Calculated properties

Q: What does r2SCAN give for Nb5Ir (Cmmm)?
A: The states at the Fermi level is 0.53 per eV per atom.

Q: What does r2SCAN give for rhombohedral CsGeCl3 (R3m) (remark: signs depend on the cell's orientation)?
A: The second-harmonic coefficient (d33) is 12.6 pm/V, the second-harmonic coefficient (d31) is 3.98 pm/V and the second-harmonic coefficient (d22) is 1.16 pm/V.

Task: estimate the PBEsol result for SrP2 (P21/m).
Answer: formation energy -0.76 eV/atom

Q: What does r2SCAN give for the (010) surface plane of Y3Ni2Ge3 (Cmcm) (spin polarization neglected)?
A: The surface energy is 1.00 J/m2.

Q: What does GW (G0W0 from PBEsol) give for Sr2ZrO4 (Pbam)?
A: The theoretical smallest direct gap is 5.144 eV.

Task: estimate the r2SCAN result for Pb3GeTeSSe2 (C2/m) (on the lattice of Pb3SnTeSSe2) (remark: doubtful).
Answer: hole mass (harmonic mean over directions) 0.156 m_e

Q: What does r2SCAN give for InGa3N4 (Cm)?
A: The distance to the next valence band is 0.03 eV.

Q: What does HSE06 give for Ag2SiTe3 (P21/c)?
A: The theoretical band gap is 1.18 eV.

Q: What does r2SCAN give for the (010) surface plane of tungsten trioxide (P21/c) (top layer W, then O)?
A: The filled surface states above valence top is 0.10 eV and the tensile surface stress averaged over directions is 0.8 N/m.

Task: estimate the r2SCAN result for Sr on AlGaAs2(110).
Answer: interface energy -1.99 J/m²

Q: What does r2SCAN give for Mg2HfAlB8 (P6/mmm)?
A: The shear modulus is 140 GPa and the Young's modulus is 334 GPa.

Q: What does r2SCAN+rVV10 give for C12H8O10P2W2 (P-1)?
A: The electron mass (at 2° from [10−1]) is 2.0 m_e, the electron mass (at 6° from the normal to the ac plane) is 3.8 m_e and the electron mass (at 23° from a) is 8.3 m_e.